Simulation summary

According to LDA, TiSHCl (R3m) has a unit-cell volume (hexagonal axes) of 165.1 Å³ and a number of atoms in the cell of 12.